Simulation summary

* C3H6N8Na2O4 (space group P-1): r2SCAN+rVV10 bulk/shear modulus ratio 2.85, v$_l$ 4.65 km/s, shear wave velocity 2.27 km/s, mean acoustic wave velocity 2.55 km/s, Debye temperature 350 K, amorphous limit of the lattice thermal conductivity 1.1 W m-1 K-1
* Be (beryllium) (space group P6$_3$/mmc, hexagonal): r2SCAN0 bulk modulus K 125 GPa [experiment: bulk modulus 115.7 GPa (hexagonal, single crystal, 200 K, Reuss value from single-crystal elastic constants)]
* Zn2TeO5 (space group C2/c): DFT (r2SCAN) VB1–VB2 splitting 0.22 eV
* Cu$_2$MgSSe$_3$Si (space group Cm, monoclinic): DFT (r2SCAN) electron band mass 0.19 m0
* CuGe$_2$La$_2$Pt (space group P$\bar{6}$m2, hexagonal): LAK D(E) averaged from about 0.2 eV below to about 0.2 eV above E$_F$ 0.534 states/eV per atom
* Ge$_3$PtTe$_4$Y$_8$ (space group R$\bar{3}$m, rhombohedral): r2SCAN+rVV10 absorptive part of the interband relative permittivity at 3 eV 10, absorptive part of the interband relative permittivity at 5 eV 9.6
* NpPd2Sb (space group P21/m): r2SCAN+rVV10 mass density 11.68 g/cm3, E$_{compound}$ − E$_{competing}$ phases 52 meV atom⁻¹, E$_{coh}$ 4.88 eV/atom, DOS at the Fermi level 0.27 per eV per atom
* Cs9(CN)2Cl7 (space group P31m): hybrid DFT (HSE06) computed E$_g$^dir 6.49 eV